Simulation summary

crystal & space group & case & method & result \\
\hline
cubic PtAs$_2$ (110) & Pa$\bar{3}$ & outermost layer As, subsurface Pt$_2$As$_2$ & r2SCAN meta-GGA & displacement of surface arsenic atoms away from the middle of the slab -0.02 angstrom \\
monoclinic ZrCu$_2$Te$_2$S (40$\bar{1}$) & C2/m & outermost layer Te, subsurface a half layer of Cu and Te & r2SCAN meta-GGA & displacement of surface tellurium atoms away from the middle of the slab 0.07 angstrom \\
hexagonal NiGe (10$\bar{1}$0) & P6$_3$/mmc & outermost layer Ge, subsurface 2 Ni & r2SCAN meta-GGA & displacement of surface germanium atoms away from the middle of the slab -0.24 angstrom \\
orthorhombic Al$_4$ZnBa$_3$ (010) & Pmmn & outermost layer Ba, subsurface Al & r2SCAN meta-GGA & displacement of surface barium atoms away from the middle of the slab -0.27 angstrom \\
inverse Heusler Fe2CoSi & F-43m & (110) surface, ending in Fe2CoSi over Fe2CoSi & r2SCAN meta-GGA & displacement of surface silicon atoms away from the middle of the slab -0.01 angstrom; displacement of surface cobalt atoms away from the middle of the slab -0.03 angstrom \\